{"formula": "La2MgSnO6", "sg": "P2_1/c", "xc": "DFT-r2SCAN", "conventional cell volume [Å³]": 259.6, "number of formula units Z": 2}
{"formula": "Li2PbO2", "sg": "C2/c", "xc": "SevenNet-0 (machine-learned potential)", "conventional cell volume (20 atoms) [Å³]": 301.6}